Calculated properties

formula	space group	system	theory	remark	result
O3Rb2Ti	No. 64	-	HSE	-	theoretical energy gap 5.67 eV
corundum-type In2O3	No. 167	+2% (0001) biaxial strain, out-of-plane dimension fixed	GGA-PBE	doubtful	low-frequency dielectric constant 15.7
CsF6NaPb	No. 216	-	r²SCAN	-	electronic contribution to the dielectric constant from r2SCAN 2.08
AlN2Sc	No. 166	-	PET-OMAD-S (machine-learned potential)	-	bulk modulus 226 GPa
MgSr7	No. 123	-	r²SCAN	-	theoretical energy gap 0.00 eV
Ge2Ni3Sr	No. 194	-	a sum over the Fermi surface (r2SCAN on LDA's structure, without spin-orbit coupling)	-	mean plasma energy ħω_p 4.98 eV; minimum plasma frequency over all directions 1.28 eV; free-carrier plasma frequency along the direction where it is highest 6.04 eV; √⟨v_F²⟩ 6.02 10⁵ m/s; ρλ 13.0 10⁻¹⁶ Ω m²; ρλ along the best axis 9.0 10⁻¹⁶ Ω m²
Rb3TaO4	Cmc21	-	r2SCAN+rVV10	-	net spin moment 0.00 μB/atom
Co2Li2O11P3	No. 1	-	r2SCAN+U	-	max. atomic moment 3.04 μB; μ_0M_s 0.00 T; energy advantage of parallel spin alignment over the best alternative arrangement -5 meV per magnetic atom